compound  symmetry  system  functional  remark  result  measured
SrV2O6  P-31m, no. 162  -  B3LYP  -  calculated smallest valence-to-conduction band gap at the same k-point 3.364 eV  -
Ga2Se2Te  I4_1md, no. 109  (100) biaxial strain, ε = +1.5%  LDA  -  calculated smallest valence-to-conduction band gap at the same k-point 1.554 eV  -
La4Y3AlO12  P-1, no. 2  (100) biaxial strain, ε = -2.4%  evGW@r2SCAN  -  calculated smallest valence-to-conduction band gap at the same k-point 8.345 eV  -
CsKCu2C4  P4/mmm, no. 123  (001) biaxial strain, ε = +0.5%  optB88-vdW  -  calculated smallest valence-to-conduction band gap at the same k-point 2.039 eV  -
BaAlGaPo4  I222, no. 23  -  HISS  -  calculated smallest valence-to-conduction band gap at the same k-point 1.727 eV  -
Mg3Te2S  Cc  -0.75% biaxial strain in the (001) plane  HSE06  -  calculated smallest valence-to-conduction band gap at the same k-point 3.236 eV  -
Pb4SnSe5  R-3m  at 4.5 GPa  r2SCAN+rVV10  doubtful: the gap is so narrow that the bands may be crossed or inverted  calculated smallest valence-to-conduction band gap at the same k-point 0.073 eV  -
NaNCO  Cmcm, no. 63  -  r2SCAN+D4  -  calculated smallest valence-to-conduction band gap at the same k-point 5.252 eV  -
Pd2PtZn2O8  C2/m  -  HSE06  -  calculated smallest valence-to-conduction band gap at the same k-point 2.620 eV; 50th-percentile optical transition energy 5.800 eV  -
Li2SnGeS4  Cm, no. 8  -  HSE06  -  calculated smallest valence-to-conduction band gap at the same k-point 2.709 eV; harmonic mean of the directional hole effective masses 0.736 mₑ  -
AuBO2  C2/c, no. 15  -  PBEsol0  -  calculated smallest valence-to-conduction band gap at the same k-point 3.801 eV  -
BaAl2Ti2O8  P-3  -  evGW0@PBEsol  -  calculated smallest valence-to-conduction band gap at the same k-point 7.107 eV  -
SiC  Imm2, no. 44  (010) biaxial strain, ε = +0.75%  PBE0  -  calculated smallest valence-to-conduction band gap at the same k-point 3.297 eV  unstrained SiC (3C, F-43m): smallest direct gap = 6.0 eV (298 K)
C9H9ClO3  P2_1, no. 4  -  HSE06+D3(BJ)  -  calculated smallest valence-to-conduction band gap at the same k-point 4.343 eV; harmonic mean of the directional hole effective masses 2.645 mₑ  -
SiZr2TiO8  Cmm2, no. 35  -  evGW0@r2SCAN  -  calculated smallest valence-to-conduction band gap at the same k-point 4.431 eV  -
Be2Cd2STe3  P-4m2, no. 115  -  SCAN  -  calculated smallest valence-to-conduction band gap at the same k-point 1.303 eV  -
MoCl6  P-31m, no. 162  P = 1 GPa  r2SCAN+D3(BJ)  -  calculated smallest valence-to-conduction band gap at the same k-point 1.096 eV  -
Rb3ReO4  Imm2  on the lattice of Cs3ReO4  HSE06  -  calculated smallest valence-to-conduction band gap at the same k-point 3.073 eV  -
ZnI2  -  sheet  MS2  -  calculated smallest valence-to-conduction band gap at the same k-point 2.599 eV  -
Cu2Al2SeSTe2  C2, no. 5  -1.5% axial strain in the [010] direction  mBJ  -  calculated smallest valence-to-conduction band gap at the same k-point 1.482 eV  -
Mg3CdO4  Cmmm, no. 65  P = 15 GPa  HSE06  -  calculated smallest valence-to-conduction band gap at the same k-point 4.648 eV  -
Cs2MgPbTe4  I-42m, no. 121  -  PBEsol  -  calculated smallest valence-to-conduction band gap at the same k-point 0.644 eV  -
SnGe2SiO8  P-4, no. 81  -  r2SCAN  -  calculated smallest valence-to-conduction band gap at the same k-point 4.036 eV  -
Ca2CdO3  Immm  (001) surface, 20.0 Å film  HISS  -  calculated smallest valence-to-conduction band gap at the same k-point 3.224 eV  -
InGaAl5P7  R3m  +2% biaxial strain in the (0001) plane, other dimensions held  r2SCAN+rVV10  -  calculated smallest valence-to-conduction band gap at the same k-point 1.707 eV  -
Sr2ZnO3  Pnma, no. 62  (100) biaxial strain, ε = -1%  PBE0  -  calculated smallest valence-to-conduction band gap at the same k-point 5.106 eV  -
CaCuBi  Pnma, no. 62  (010) facet, 11.5 Å thin film  HSE06  -  calculated smallest valence-to-conduction band gap at the same k-point 0.314 eV  -
Al2SeS  P2/m, no. 10  -  QSGW  -  calculated smallest valence-to-conduction band gap at the same k-point 3.243 eV  -
InVO4  I41/a  on the lattice of ScVO4  HSE06  -  calculated smallest valence-to-conduction band gap at the same k-point 3.388 eV  -
PbHg3S2Te2  Amm2, no. 38  -  r2SCANh  -  calculated smallest valence-to-conduction band gap at the same k-point 1.248 eV  -
Sc2BAlN4  P3m1, no. 156  -  r2SCANh  -  calculated smallest valence-to-conduction band gap at the same k-point 3.640 eV  -
BaSrTe2  R3m, no. 160  -  PBEsol  -  calculated smallest valence-to-conduction band gap at the same k-point 2.067 eV  -